DFT results

trigonal SrZn2Sb2 (P-3m1) by DFT-PBEsol => unit cell volume 132.5 Å³, number of formula units Z 1
tetragonal SrCaCu2O4 (I4/mmm) by N12 => unit-cell volume (16 atoms) 196.7 Å³
trigonal Li2ZnO2 (P-3m1) by DFT-PBEsol => conventional cell volume (Z = 1) 43.25 Å³, volume per atom 8.651 Å³
rhombohedral Ga8PAs4Sb3 (R3m) by DFT-PBEsol => cell volume (hexagonal axes) 1176 Å³, number of formula units Z 3, volume per atom 24.51 Å³
Cs4Zn4As3P (Imm2) by DFT-PBEsol => unit-cell volume 700.3 Å³, number of atoms in the cell 24, volume per atom 29.18 Å³
orthorhombic BeB4 (Cmc21) by DFT-PBE => volume of the unit cell 133.8 Å³, number of formula units Z 4
orthorhombic CsNaMg2SbAs (Imm2) by DFT (r2SCAN) => conventional cell volume (24 atoms) 771.0 Å³
tetragonal Hf2TaNb5 (I4/mmm) by DFT (r2SCAN) => volume of the unit cell (16 atoms) 305.0 Å³
tetragonal Sn14SiC (I-42m) by PET-OMat-S (machine-learned potential) => conventional cell volume 1037 Å³, number of atoms in the cell 32, volume per atom 32.40 Å³
Ag3Ga (Pmmn) by DFT (r2SCAN) => unit cell volume (8 atoms) 135.3 Å³
monoclinic SnGe2Se3 (Cm) by MACE-MPA-0 (machine-learned potential) => unit-cell volume 302.5 Å³, number of formula units Z 2
Rh4NiAuZn6 (I4/mmm) by DFT (r2SCAN) => volume of the conventional unit cell (24 atoms) 322.9 Å³, volume per atom 13.45 Å³
In3NPAs (Cm) by PET-OMAD-S (machine-learned potential) => unit cell volume 269.0 Å³, number of formula units Z 2
tetragonal GeTeS (P-4) by r2SCAN+rVV10 => cell volume (72 atoms) 2041 Å³
monoclinic Ti2ZrMoSe8 (C2/m) by rVV10 => volume of the unit cell 553.9 Å³, number of formula units Z 2
cubic LiPdGa2 (Fm-3m) by DFT (r2SCAN) => unit cell volume (Z = 4) 228.5 Å³